formula & symmetry & method & result \\
\hline
BaSiO$_{3}$ & #38 & rigid-ion Morse (force field) & unit cell volume (10 atoms) 133.6 Å³ \\
Mg$_{2}$Ti$_{3}$N$_{5}$ & #88 & DFT-r2SCAN & unit cell volume 1544 Å³; number of atoms in the cell 160 \\
Zr$_{2}$VSi$_{2}$ & #127 & DFT-r2SCAN & unit cell volume (10 atoms) 171.1 Å³ \\
LaNiAl$_{4}$ & #51 & DFT-r2SCAN & unit cell volume 220.1 Å³; number of atoms in the cell 12 \\
TaNb$_{3}$N$_{4}$ & #12 & MACE-MPA-0 (machine-learned potential) & unit cell volume 178.6 Å³; number of formula units Z 2 \\
Rh$_{2}$Sn$_{3}$Pb & #42 & DFT-HSE06 & unit cell volume 479.6 Å³; number of atoms in the cell 24 \\
CuPS & #62 & DFT-r2SCAN & unit cell volume 207.6 Å³; number of formula units Z 4 \\
C$_{4}$H$_{9}$NSe$_{3}$ & #19 & r²SCAN+D4 & unit cell volume (Z = 4) 921.8 Å³; volume per atom 13.56 Å³ \\
Fr$_{2}$PtSb & #38 & r²SCAN+rVV10 & unit cell volume 661.8 Å³; number of formula units Z 4; volume per atom 41.36 Å³ \\
In$_{2}$GaAl$_{3}$P$_{6}$ & #156 & SOGGA & unit cell volume (12 atoms) 261.2 Å³; volume per atom 21.77 Å³ \\
ThCr2Si2-type LaCo$_{2}$Si$_{2}$ & - & DFT-PBE & unit cell volume (Z = 2) 161.4 Å³ \\
VCr$_{2}$SiC$_{4}$ & #156 & MACE-MPA-0 (machine-learned potential) & unit cell volume (Z = 1) 81.44 Å³ \\
AcNi$_{2}$As$_{2}$ & #44 & DFT-r2SCAN & unit cell volume (Z = 16) 1520 Å³ \\
tetragonal BeSO$_{4}$ & - & DFT-PBE & unit cell volume 147.7 Å³; number of atoms in the cell 12 \\
SrNdMnRuO$_{6}$ & #4 & r²SCAN+U & unit cell volume 242.0 Å³; number of formula units Z 2 \\
MgZnO$_{2}$ & #160 & DFT-PBEsol & unit cell volume (hexagonal axes) 141.9 Å³; number of formula units Z 3 \\
TaTi$_{2}$C$_{3}$ & #164 & DFT-PBEsol & unit cell volume 61.63 Å³; number of atoms in the cell 6 \\
ordered Zn$_{0.375}$Cd$_{0.625}$S & #6 & Stillinger-Weber (force field) & unit cell volume 365.2 Å³; number of atoms in the cell 16 \\
hexagonal HoMnO$_{3}$ & #185 & rev-vdW-DF2 & unit cell volume 366.0 Å³; number of atoms in the cell 30; volume per atom 12.20 Å³ \\
Ag3Cu & P4/mmm & DFT-r2SCAN & unit cell volume (4 atoms) 63.38 Å³ \\
Pb4SnSe5 & R-3m & DFT-HSE06 & unit cell volume (hexagonal axes, 30 atoms) 868.6 Å³ \\
TiMo & Pm-3m & DFT-PBE & unit cell volume 31.69 Å³; number of atoms in the cell 2 \\
Fe$_{5}$Al$_{3}$ & #229 & DFT-r2SCAN & unit cell volume (Z = 2) 198.1 Å³ \\
cubic GaAs & - & r²SCAN+rVV10 & unit cell volume (8 atoms) 180.0 Å³; volume per atom 22.50 Å³ \\
Sr$_{4}$Ti$_{5}$Si$_{4}$O$_{22}$ & #12 & DFT-r2SCAN & unit cell volume 851.2 Å³; number of formula units Z 2 \\
Cu3VSe2Te2 & I-4m2 & MACE-MPA-0 (machine-learned potential) & unit cell volume 783.7 Å³; number of atoms in the cell 32; volume per atom 24.49 Å³ \\
TiSnSe4 & P-3m1 & r²SCAN+D3(BJ) & unit cell volume (6 atoms) 145.2 Å³; volume per atom 24.21 Å³ \\
Zr$_{2}$CP & #166 & DFT-PBEsol & unit cell volume (hexagonal axes) 183.2 Å³; number of atoms in the cell 12; volume per atom 15.27 Å³ \\
BeS & #136 & PET-OMAD-S (machine-learned potential) & unit cell volume 118.7 Å³; number of formula units Z 4 \\
Rb6PbCl8 & R-3 & r²SCAN+rVV10 & unit cell volume (hexagonal axes, 45 atoms) 1500 Å³ \\
Y8As4S3 & C2/m & DFT-PBEsol & unit cell volume (Z = 2) 701.7 Å³; volume per atom 23.39 Å³ \\
Ba$_{2}$RhH$_{5}$ & #107 & PET-OMat-S (machine-learned potential) & unit cell volume 264.8 Å³; number of formula units Z 2 \\